DFT results

## rhombohedral Ta8Pt2C7 (R-3m, no. 166)
r2SCAN results
unit cell volume (hexagonal axes, Z = 3): 621.2 Å³

## InGaAs2 (P3m1)
PBE results
unit cell volume: 106.8 Å³
number of atoms in the cell: 4

## orthorhombic LaAl (Cmcm, no. 63)
LAK results
unit cell volume (16 atoms): 443.0 Å³

## cubic cobalt triantimonide (Im-3, no. 204)
PBEsol results
unit cell volume: 725.5 Å³
number of atoms in the cell: 32
volume per atom: 22.67 Å³

## tetragonal Tl2CuCl2Br2 (I4/mmm, no. 139)
PET-OMAD-S (machine-learned potential) results
unit cell volume (Z = 2): 363.2 Å³
volume per atom: 25.94 Å³

## cubic Sr3VO4 (Pm-3m, no. 221)
CHGNet 0.3.0 (machine-learned potential) results
unit cell volume (8 atoms): 128.3 Å³
volume per atom: 16.04 Å³

## orthorhombic HfZrSi4 (F222, no. 22)
PBE results
unit cell volume: 393.9 Å³
number of formula units Z: 4

## rhombohedral NaGeAs (R3m, no. 160)
MS2 results
unit cell volume (hexagonal axes): 210.2 Å³
number of formula units Z: 3